Computed values

## RbCu₄S₃ (P4/mmm, No. 123)
r2SCAN results
Drude plasma energy ħΩ_p: 2.12 eV
RMS Fermi velocity: 2.63 ×10⁵ m/s
electrical resistivity times electron MFP: 29.9 ×10⁻¹⁶ Ω m²
lowest plasma frequency ω_p: 0.96 eV
max. plasma freq.: 2.51 eV
best-axis ρλ: 21.9 ×10⁻¹⁶ Ω m²

## NbMn2Co3 (Cmmm)
r2SCAN results
Drude plasma energy ħΩ_p: 2.67 eV
RMS Fermi velocity: 3.07 ×10⁵ m/s
electrical resistivity times electron MFP: 23.2 ×10⁻¹⁶ Ω m²
lowest plasma frequency ω_p: 2.60 eV
max. plasma freq.: 2.71 eV
best-axis ρλ: 21.9 ×10⁻¹⁶ Ω m²

## Mn3CrSe6 (R3)
r2SCAN results
Drude plasma energy ħΩ_p: 1.76 eV
RMS Fermi velocity: 2.92 ×10⁵ m/s
electrical resistivity times electron MFP: 50.0 ×10⁻¹⁶ Ω m²
lowest plasma frequency ω_p: 1.74 eV
max. plasma freq.: 1.80 eV
best-axis ρλ: 48.9 ×10⁻¹⁶ Ω m²

## Hf3TiRh4 (P4/mmm)
r2SCAN results
Drude plasma energy ħΩ_p: 4.91 eV
RMS Fermi velocity: 4.13 ×10⁵ m/s
electrical resistivity times electron MFP: 8.99 ×10⁻¹⁶ Ω m²
lowest plasma frequency ω_p: 3.39 eV
max. plasma freq.: 5.52 eV
best-axis ρλ: 7.21 ×10⁻¹⁶ Ω m²

## CaIrGa₄ (Pmma, No. 51)
r2SCAN results
Drude plasma energy ħΩ_p: 3.73 eV
RMS Fermi velocity: 6.72 ×10⁵ m/s
electrical resistivity times electron MFP: 25.4 ×10⁻¹⁶ Ω m²
lowest plasma frequency ω_p: 3.15 eV
max. plasma freq.: 4.57 eV
best-axis ρλ: 17.6 ×10⁻¹⁶ Ω m²

## SrNiCu₂Ga₄ (R3̄m, No. 166)
r2SCAN results
Drude plasma energy ħΩ_p: 5.38 eV
RMS Fermi velocity: 7.49 ×10⁵ m/s
electrical resistivity times electron MFP: 13.3 ×10⁻¹⁶ Ω m²
lowest plasma frequency ω_p: 1.77 eV
max. plasma freq.: 6.47 eV
best-axis ρλ: 9.39 ×10⁻¹⁶ Ω m²

## TiW₇ (R3̄m, No. 166)
r2SCAN results
Drude plasma energy ħΩ_p: 5.32 eV
RMS Fermi velocity: 7.04 ×10⁵ m/s
electrical resistivity times electron MFP: 13.5 ×10⁻¹⁶ Ω m²
lowest plasma frequency ω_p: 5.30 eV
max. plasma freq.: 5.38 eV
best-axis ρλ: 12.9 ×10⁻¹⁶ Ω m²

## LaNb₄O₆ (P4/mmm, No. 123)
r2SCAN results
Drude plasma energy ħΩ_p: 3.23 eV
RMS Fermi velocity: 3.64 ×10⁵ m/s
electrical resistivity times electron MFP: 19.3 ×10⁻¹⁶ Ω m²
lowest plasma frequency ω_p: 2.04 eV
max. plasma freq.: 3.69 eV
best-axis ρλ: 15.5 ×10⁻¹⁶ Ω m²